LiMgPt2Sb2 (P-4m2) by PBEsol → volume of the conventional unit cell 119.4 Å³, number of atoms in the cell 6
Zn6SiGeO2 (Imm2) by PBE → unit cell volume 310.4 Å³, number of formula units Z 2
Ga3AsS3 (Cmc21) by r2SCAN+rVV10 → volume of the unit cell (28 atoms) 620.8 Å³
VTi3Si2Ge2 (Pmmm) by PBEsol → conventional cell volume (Z = 1) 116.8 Å³
ScTi15O32 (I-4m2) by r2SCAN → volume of the conventional unit cell 1106 Å³, number of atoms in the cell 96
RbPuV2O8 (C2/m) by r2SCAN → volume of the unit cell (24 atoms) 442.1 Å³
Nb4Pt (Fmmm) by r2SCAN → cell volume V 347.7 Å³, number of formula units Z 4, volume per atom 17.39 Å³
alpha-manganese arsenide by optB88-vdW → unit-cell volume (4 atoms) 63.96 Å³
Cd3ZnSe4 (P3m1) by Stillinger-Weber (force field) → unit cell volume (8 atoms) 210.6 Å³
KPdO6Br (P312) by mBEEF → conventional cell volume 131.0 Å³, number of formula units Z 1
SrPb2Sn (P4/mmm) by r2SCAN → volume of the unit cell (Z = 1) 121.8 Å³
Ti8Si5Ge3 (P2/m) by PET-OMAD-S (machine-learned potential) (remark: doubtful) → unit-cell volume (16 atoms) 234.2 Å³, volume per atom 14.64 Å³